Computed values

Task: estimate the PET-OMAD-S (machine-learned potential) result for TaZnGe2 (P4/mmm).
Answer: lowest optical phonon at the zone centre (negative if imaginary) -73.26 cm⁻¹

Task: estimate the HSE result for NiIn$_2$ (Fm$\bar{3}$m) (under biaxial strain of +1% in the (001) plane).
Answer: lowest optical phonon at the zone centre (negative if imaginary) 130.9 cm⁻¹

Task: estimate the GGA-PBEsol result for AuCdAlTe3 (Cm).
Answer: lowest optical phonon at the zone centre (negative if imaginary) 23.10 cm⁻¹

Task: estimate the MACE-MPA-0+D3(BJ) (machine-learned potential) result for CsLiSeO$_4$ (F$\bar{4}$3m).
Answer: lowest optical phonon at the zone centre (negative if imaginary) -91.38 cm⁻¹

Q: What does GGA-PBEsol give for CsRbLa$_2$O$_4$ (P$\bar{6}$m2)?
A: The lowest optical phonon at the zone centre (negative if imaginary) is 34.78 cm⁻¹, the mean electronic relative permittivity is 4.047, the onset of strong absorption (10 per μm) is 4.128 eV, the reflectance at 589 nm is 13.28 %, the refractive index at 589 nm is 2.147 and the extinction coefficient at 589 nm is 0.000.

When SrTiO3 (Pm-3m) is measured, the electronic permittivity is 6.2 (from n squared) and the refractive index is 2.2907 (at 1400 nm). When SrTiO3 (phase not stated) is measured, the size of the birefringence is 0.001 (single crystal, 99% 18O-substituted, ferroelectric, approximate low-temperature maximum, zero field, rotating analyzer).
Q: What does SOGGA give for STO (SrTiO$_3$) (R$\bar{3}$)?
A: The lowest optical phonon at the zone centre (negative if imaginary) is 135.2 cm⁻¹, the mean electronic relative permittivity is 4.725, the long-wavelength refractive index (mean over directions) is 2.174 and the birefringence (extraordinary less ordinary index) is -0.211.

Q: What does r²SCAN give for SnGe$_4$Se$_4$Te (R3m)?
A: The lowest optical phonon at the zone centre (negative if imaginary) is 33.62 cm⁻¹.

Task: estimate the PBE0+SOC result for scheelite-type BaWO4 (I41/a).
Answer: lowest optical phonon at the zone centre (negative if imaginary) 64.48 cm⁻¹

Task: estimate the PET-OMAD-S (machine-learned potential) result for TiAu$_2$Ga (Fm$\bar{3}$m).
Answer: lowest optical phonon at the zone centre (negative if imaginary) 82.95 cm⁻¹

Task: estimate the r²SCAN result for Ti$_6$Nb$_3$NiPd$_2$ (Cmmm) (shear strain of +3.38% between the [100] and [001] directions).
Answer: lowest optical phonon at the zone centre (negative if imaginary) 80.86 cm⁻¹

Q: What does GFN1-xTB (tight binding) give for ZrMoS$_4$ (Pmmn) (remark: doubtful: it relaxed to a cell whose proportions differ from the given one's by over 8%)?
A: The lowest optical phonon at the zone centre (negative if imaginary) is 24.69 cm⁻¹.

Task: estimate the SevenNet-l3i5 (machine-learned potential) result for BaPtAs$_2$ (Cmcm).
Answer: lowest optical phonon at the zone centre (negative if imaginary) 50.15 cm⁻¹

Q: What does GGA-PBEsol give for rocksalt gallium(II) telluride ((001) plane strained biaxially by +2.25%, remaining dimensions unchanged)?
A: The lowest optical phonon at the zone centre (negative if imaginary) is 59.26 cm⁻¹.

Q: What does SOGGA give for Ti2Al (P-62m)?
A: The lowest optical phonon at the zone centre (negative if imaginary) is 182.1 cm⁻¹.

Task: estimate the GGA-PBEsol result for Sc$_2$NiZn$_3$ (R$\bar{3}$m).
Answer: lowest optical phonon at the zone centre (negative if imaginary) 83.92 cm⁻¹, resistivity from phonons at 300 K (in the basal plane) 34.23 μΩ cm, resistivity from phonons at 300 K (along c) 33.78 μΩ cm, electron-phonon coupling constant λ 0.555 and electrons' mean free path at 300 K 3.472 nm

Q: What does GGA-PBEsol give for Mg4ZnO5 (I4/mmm) (at 9 GPa)?
A: The lowest optical phonon at the zone centre (negative if imaginary) is 136.5 cm⁻¹, the mean lattice thermal conductivity at 300 K is 30.46 W/(m K), the lattice thermal conductivity across the c axis at 300 K is 34.34 W/(m K) and the mean lattice thermal conductivity at 300 K with a single isotope of each element is 32.54 W/(m K).

Q: What does PET-OMAD-S (machine-learned potential) give for Ga$_3$Al$_2$N$_4$Sb (R3m)?
A: The lowest optical phonon at the zone centre (negative if imaginary) is 29.93 cm⁻¹.

Task: estimate the r²SCAN result for WRu$_3$ (P6$_3$/mmc).
Answer: lowest optical phonon at the zone centre (negative if imaginary) 92.03 cm⁻¹

Q: What does HSE give for NiSnF$_6$ (R$\bar{3}$) (under uniaxial strain of -1% in the [0001] direction)?
A: The lowest optical phonon at the zone centre (negative if imaginary) is 95.47 cm⁻¹.

Task: estimate the GGA-PBEsol result for MgGeP$_2$O$_8$ (C2/m) (under uniaxial strain of -2% in the [001] direction).
Answer: lowest optical phonon at the zone centre (negative if imaginary) 163.3 cm⁻¹, mean electronic relative permittivity 3.144 and long-wavelength refractive index (mean over directions) 1.773

Task: estimate the GGA-PBEsol result for lanthanum oxybromide (LaOBr) (P4/nmm) (at p = 1 GPa).
Answer: lowest optical phonon at the zone centre (negative if imaginary) 96.40 cm⁻¹

Q: What does GGA-PBEsol give for Ca$_2$SbBr (P4/mmm)?
A: The lowest optical phonon at the zone centre (negative if imaginary) is 56.64 cm⁻¹.

Task: estimate the GGA-PBEsol result for Zn$_2$AlBiO$_6$ (R3) (under biaxial strain of -3% in the (11$\bar{2}$0) plane).
Answer: lowest optical phonon at the zone centre (negative if imaginary) 125.4 cm⁻¹

Task: estimate the SevenNet-0 (machine-learned potential) result for ZnAl$_4$Sb$_4$S (R3m).
Answer: lowest optical phonon at the zone centre (negative if imaginary) 34.09 cm⁻¹

Task: estimate the vdW-DF-C09 result for Ba$_4$Cu (Pm$\bar{3}$m).
Answer: lowest optical phonon at the zone centre (negative if imaginary) 29.71 cm⁻¹

Task: estimate the GGA-PBEsol result for ordered GaP$_{0.2}$As$_{0.8}$ (I$\bar{4}$m2) (under biaxial strain of +1.6% in the (001) plane).
Answer: lowest optical phonon at the zone centre (negative if imaginary) 61.20 cm⁻¹

Task: estimate the r²SCAN result for In$_3$Al$_2$AsSb$_4$ (R3m) (at p = 4.5 GPa).
Answer: lowest optical phonon at the zone centre (negative if imaginary) 23.22 cm⁻¹

Q: What does PET-OMat-S (machine-learned potential) give for Nb4Mo2C3 (P3m1)?
A: The lowest optical phonon at the zone centre (negative if imaginary) is 54.58 cm⁻¹.

Task: estimate the GGA-PBEsol result for RbHS (Cmcm) (at 4.5 GPa).
Answer: lowest optical phonon at the zone centre (negative if imaginary) 53.73 cm⁻¹, mean electronic relative permittivity 3.595 and long-wavelength refractive index (mean over directions) 1.896

Task: estimate the GGA-PBEsol result for Ga$_3$BN$_3$P (P3m1).
Answer: lowest optical phonon at the zone centre (negative if imaginary) 97.79 cm⁻¹, mean lattice thermal conductivity at 300 K 129.7 W/(m K), lattice thermal conductivity across the c axis at 300 K 148.1 W/(m K), lattice thermal conductivity along the c axis at 300 K 92.89 W/(m K) and mean lattice thermal conductivity at 300 K with a single isotope of each element 143.2 W/(m K)

Task: estimate the PET-OMat-S (machine-learned potential) result for Co$_7$Al (Fm$\bar{3}$m) (under uniaxial strain of +1.5% in the [001] direction).
Answer: lowest optical phonon at the zone centre (negative if imaginary) 85.18 cm⁻¹

Task: estimate the GGA-PBEsol result for PdCuZn$_2$ (P4/mmm).
Answer: lowest optical phonon at the zone centre (negative if imaginary) 119.8 cm⁻¹